Calculated properties

| Formula | Space group | System | Functional | c-axis κ_lat at 300 K from first-principles Boltzmann transport (r²SCAN) [W/(m K)] |
|---|---|---|---|---|
| CdAl2SiN4 | #31 | temperature: 300 | r2SCAN+rVV10 | 61.42 |
| Cs2SnBrCl5 | #107 | temperature: 300 | r²SCAN | 0.40 |
| Lu2Y2C3 | I213 | temperature: 300 | r²SCAN | 3.24 |
| GaAlN2 | #160 | temperature: 300, grain: 20 | r²SCAN | 117.09 |
| MgSi2C2 | #166 | temperature: 300 | r²SCAN | 34.28 |
| BaLa3LuSi3O13 | #173 | temperature: 300 | r²SCAN | 2.45 |